Calculated properties

Li4IrCu in #97 | PET-OMat-S (machine-learned potential) | conventional cell volume: 186.7 Å³ | number of atoms in the cell: 12
beta-lead dioxide in #136 | optB86b-vdW | conventional cell volume: 87.06 Å³ | number of atoms in the cell: 6 | volume per atom: 14.51 Å³
MgRh2In in #225 | PET-OMAD-S (machine-learned potential) | conventional cell volume (16 atoms): 246.9 Å³
η-Cu2In in P63/mmc | r2SCAN+rVV10 | conventional cell volume (Z = 2): 87.90 Å³
Tl2TiO2F2 in #139 | HSE | conventional cell volume (Z = 2): 245.0 Å³
Zr2O in P-3m1 | r2SCAN+rVV10 | conventional cell volume: 47.92 Å³ | number of atoms in the cell: 3
GeSi3 in #12 | r2SCAN0 | conventional cell volume: 327.9 Å³ | number of formula units Z: 4
CaRhO in #131 | r²SCAN | conventional cell volume: 93.29 Å³ | number of atoms in the cell: 6 | volume per atom: 15.55 Å³